{"compound": "NaBaCdSb", "space_group": "P4/nmm, no. 129", "method": "MS-PBEl", "unit cell volume (Z = 2) [Å³]": 266.9}
{"compound": "LiBe3F7", "space_group": "R3, no. 146", "method": "GGA-PBE", "unit cell volume (hexagonal axes, Z = 3) [Å³]": 339.6}
{"compound": "CuAgIn2Se4", "space_group": "I-4, no. 82", "method": "LDA", "unit cell volume (Z = 2) [Å³]": 401.8}
{"compound": "Rb2AgVTe4", "space_group": "Fddd, no. 70", "method": "r2SCAN+rVV10", "unit cell volume [Å³]": 2305, "number of atoms in the cell": 64, "volume per atom [Å³]": 36.01}